Calculated properties

* Cs2NaTaSe4 [I-42m]: LDA+SOC calculated lowest direct bandgap 1.858 eV
* Hg2Te2Se3S [Cm], -1.5% biaxial strain in the (001) plane: HSE06+D3(BJ) calculated lowest direct bandgap 1.067 eV, total energy per atom referenced to zero strain 4.629 meV/atom, average in-plane normal stress (+ tensile, − compressive) -2.033 GPa
* RbSiH2 [C2], -1% biaxial strain in the (100) plane: HSE03 calculated lowest direct bandgap 2.832 eV
* HfZrGe2O8 [C2/m]: PBEsol+U calculated lowest direct bandgap 1.260 eV
* B2NP [I-42d], -3.6% biaxial strain in the (001) plane, other dimensions held: SOGGA11 calculated lowest direct bandgap 2.454 eV
* Mg3Hg2Se5 [I-4m2]: HISS calculated lowest direct bandgap 1.753 eV, directionally averaged hole effective mass (harmonic mean) 0.458 m_0
* Mg6CdO7 [Immm], cell parameters taken from Mg6ZnO7: HSE calculated lowest direct bandgap 5.218 eV
* strontium orthosilicate (001) [Fddd], 12.9 Å slab: r2SCAN+D4 calculated lowest direct bandgap 4.186 eV